r²SCAN run on Y2PdZn3Ga4 (space group P-4m2, No. 115) finished: unscreened plasma energy of free electrons = 5.26 eV, least unscreened plasma energy over polarisations = 5.12 eV, lowest plasmon = 13.85 eV, plasmonic quality −ε1/ε2 at 633 nm = 0.19, sunlight absorbed by an opaque piece = 37 %, daylight through a 10 nm film = 22 %
r²SCAN run on BaCaNi4Si2 (space group P-6m2) finished: unscreened plasma energy of free electrons = 5.14 eV, least unscreened plasma energy over polarisations = 0.76 eV, lowest plasmon = 11.72 eV, plasmonic quality −ε1/ε2 at 633 nm = 0.26, sunlight absorbed by an opaque piece = 42 %, daylight through a 10 nm film = 38 %
r²SCAN run on Ba2MgPd4In3 (space group P-4m2, No. 115) finished: unscreened plasma energy of free electrons = 4.39 eV, least unscreened plasma energy over polarisations = 3.68 eV, lowest plasmon = 9.47 eV, plasmonic quality −ε1/ε2 at 633 nm = 0.93, sunlight absorbed by an opaque piece = 34 %, daylight through a 10 nm film = 45 %
r²SCAN run on K2Tl(CO3)2 (space group C2/m) finished: unscreened plasma energy of free electrons = 2.20 eV, least unscreened plasma energy over polarisations = 0.24 eV, lowest plasmon = 2.04 eV, interband onset = 2.36 eV, width of clear window above plasmon = 0.32 eV, sunlight absorbed by an opaque piece = 75 %
r²SCAN run on Cu5Ga3 (space group Cmcm, No. 63) finished: unscreened plasma energy of free electrons = 7.02 eV, least unscreened plasma energy over polarisations = 6.21 eV, lowest plasmon = 14.41 eV, plasmonic quality −ε1/ε2 at 633 nm = 0.62, sunlight absorbed by an opaque piece = 27 %, daylight through a 10 nm film = 18 %
r²SCAN run on HfZrTiNb (space group P4mm) finished: unscreened plasma energy of free electrons = 4.28 eV, least unscreened plasma energy over polarisations = 3.62 eV, lowest plasmon = 12.44 eV, plasmonic quality −ε1/ε2 at 633 nm = 0.18, sunlight absorbed by an opaque piece = 37 %, daylight through a 10 nm film = 20 %
r²SCAN run on ZrTi3Mn2 (space group P4/mmm) finished: unscreened plasma energy of free electrons = 3.50 eV, least unscreened plasma energy over polarisations = 2.42 eV, lowest plasmon = 9.75 eV, sunlight absorbed by an opaque piece = 40 %, daylight through a 10 nm film = 19 %, width of hyperbolic range = 0.00 eV
r²SCAN run on FeNi2ZnN (space group P4/mmm, No. 123) finished: unscreened plasma energy of free electrons = 3.13 eV, least unscreened plasma energy over polarisations = 2.71 eV, lowest plasmon = 13.62 eV, sunlight absorbed by an opaque piece = 51 %, daylight through a 10 nm film = 37 %, width of hyperbolic range = 0.00 eV
r2SCAN+rVV10 run on LaY2ScSb4 (space group P2/m, No. 10) finished: unscreened plasma energy of free electrons = 1.91 eV, least unscreened plasma energy over polarisations = 1.85 eV, lowest plasmon = 14.61 eV, sunlight absorbed by an opaque piece = 59 %, daylight through a 10 nm film = 34 %, width of hyperbolic range = 0.00 eV
r²SCAN run on BaYCo4P4 (space group P4/mmm, No. 123) finished: unscreened plasma energy of free electrons = 3.73 eV, least unscreened plasma energy over polarisations = 2.31 eV, lowest plasmon = 17.63 eV, sunlight absorbed by an opaque piece = 49 %, daylight through a 10 nm film = 36 %, width of hyperbolic range = 0.00 eV
r²SCAN run on La6ZnGa5 (space group Immm) finished: unscreened plasma energy of free electrons = 2.94 eV, lowest plasmon = 12.41 eV, plasmonic quality −ε1/ε2 at 633 nm = 0.06, sunlight absorbed by an opaque piece = 39 %, daylight through a 10 nm film = 18 %, width of hyperbolic range = 0.00 eV
r²SCAN run on CeZn11 (space group I4_1/amd, No. 141) finished: unscreened plasma energy of free electrons = 3.32 eV, least unscreened plasma energy over polarisations = 3.14 eV, lowest plasmon = 12.41 eV, plasmonic quality −ε1/ε2 at 633 nm = 0.22, sunlight absorbed by an opaque piece = 34 %, daylight through a 10 nm film = 12 %
r²SCAN run on Ca2Ni2Ga (space group C2/c, No. 15) finished: unscreened plasma energy of free electrons = 2.51 eV, least unscreened plasma energy over polarisations = 1.80 eV, lowest plasmon = 12.00 eV, plasmonic quality −ε1/ε2 at 633 nm = 0.37, sunlight absorbed by an opaque piece = 39 %, daylight through a 10 nm film = 31 %
r²SCAN run on BaSrAl (space group I4mm) finished: unscreened plasma energy of free electrons = 3.10 eV, least unscreened plasma energy over polarisations = 2.40 eV, lowest plasmon = 8.68 eV, plasmonic quality −ε1/ε2 at 633 nm = 0.59, sunlight absorbed by an opaque piece = 43 %, daylight through a 10 nm film = 47 %
r2SCAN+rVV10 run on SrLa2Se3 (space group P-3m1) finished: unscreened plasma energy of free electrons = 2.92 eV, least unscreened plasma energy over polarisations = 1.52 eV, lowest plasmon = 1.79 eV, width of clear window above plasmon = 0.00 eV, sunlight absorbed by an opaque piece = 57 %, daylight through a 10 nm film = 73 %
r2SCAN+rVV10 run on SrTeSe2 (space group Pm, No. 6) finished: unscreened plasma energy of free electrons = 5.12 eV, least unscreened plasma energy over polarisations = 0.34 eV, lowest plasmon = 15.19 eV, interband onset = 0.34 eV, plasmonic quality −ε1/ε2 at 633 nm = 0.15, sunlight absorbed by an opaque piece = 51 %